{"compound": "K3GdF6", "space_group": "P21/c", "method": "BLYP", "conventional cell volume [Å³]": 408.6, "number of atoms in the cell": 20}
{"compound": "SnSi₃O₈", "space_group": "P4̄m2", "method": "GGA-PBEsol", "conventional cell volume [Å³]": 234.1, "number of formula units Z": 1}
{"compound": "tetragonal BaTiO3", "space_group": "P4mm", "method": "SevenNet-l3i5 (machine-learned potential)", "volume of the unit cell [Å³]": 67.29, "number of formula units Z": 1}
{"compound": "InAl₃BP₅", "space_group": "Cm", "method": "vdW-DF-C09", "unit-cell volume [Å³]": 392.6, "number of atoms in the cell": 20}
{"compound": "NbFeNi₂O₆", "space_group": "R3", "method": "PBE0", "volume of the unit cell (hexagonal axes, 30 atoms) [Å³]": 312.9, "volume per atom [Å³]": 10.43}
{"compound": "Na2Ti4O9", "space_group": "C2/m", "method": "r2SCAN+U", "unit cell volume (60 atoms) [Å³]": 741.6}
{"compound": "Ga₂S₃", "space_group": "P6₃cm", "method": "r²SCAN", "conventional cell volume (30 atoms) [Å³]": 853.2}
{"compound": "moncheite (PtTe₂)", "method": "PET-OMAD-S (machine-learned potential)", "unit cell volume [Å³]": 73.39, "number of formula units Z": 1}
{"compound": "Ni₂Hf", "space_group": "I4/mmm", "method": "GGA-PBE", "unit-cell volume [Å³]": 84.69, "number of formula units Z": 2}
{"compound": "KTP-type RbSnO₅As", "method": "r²SCAN", "unit cell volume [Å³]": 1020, "number of formula units Z": 8}
{"compound": "Al₂GaPt₂", "space_group": "P3m1", "method": "GGA-PBEsol", "conventional cell volume (Z = 1) [Å³]": 79.69}
{"compound": "hcp Ba", "space_group": "P6₃/mmc", "method": "DFT-LDA", "cell volume (2 atoms) [Å³]": 106.1, "volume per atom [Å³]": 53.06}
{"compound": "NiHfSi₄", "space_group": "C2/m", "method": "PET-OMat-S (machine-learned potential)", "unit cell volume (Z = 2) [Å³]": 188.1}
{"compound": "PbSe₂", "space_group": "Pnma", "method": "MACE-MPA-0 (machine-learned potential)", "remark": "doubtful: it relaxed to a cell whose proportions differ from the given one's by over 8%", "cell volume [Å³]": 366.1, "number of atoms in the cell": 12}
{"compound": "TiSe₃", "space_group": "Pcca", "method": "rev-vdW-DF2", "unit-cell volume (Z = 12) [Å³]": 1056, "volume per atom [Å³]": 22.01}
{"compound": "ScLaO₂S", "space_group": "P4mm", "method": "r²SCAN", "unit cell volume [Å³]": 91.88, "number of formula units Z": 1, "volume per atom [Å³]": 18.38}
{"compound": "β-GaN", "method": "r2SCAN-L", "unit cell volume (Z = 4) [Å³]": 92.40}
{"compound": "SnIn₂Cu₂Sb", "space_group": "P4̄m2", "method": "HISS", "unit-cell volume (Z = 1) [Å³]": 131.1}
{"compound": "GeO2", "space_group": "P6422", "method": "rigid-ion Morse (force field)", "volume of the unit cell (9 atoms) [Å³]": 153.8}
{"compound": "TiSi₂O₆", "space_group": "C222", "method": "BLYP", "volume of the unit cell (Z = 2) [Å³]": 292.7, "volume per atom [Å³]": 16.26}
{"compound": "GeZr₂O₆", "space_group": "Immm", "method": "MACE-MPA-0 (machine-learned potential)", "unit-cell volume [Å³]": 193.6, "number of atoms in the cell": 18}
{"compound": "zinc-blende MgO", "method": "PBE+D3", "unit-cell volume (Z = 4) [Å³]": 96.63}
{"compound": "SnTi₂O₄", "space_group": "Imm2", "method": "r2SCAN+U+rVV10", "conventional cell volume [Å³]": 2010, "number of atoms in the cell": 154, "volume per atom [Å³]": 13.05}
{"compound": "Nb4Se3S", "space_group": "P-6m2", "method": "HSE12s+SOC", "unit cell volume [Å³]": 135.4, "number of atoms in the cell": 8, "volume per atom [Å³]": 16.93}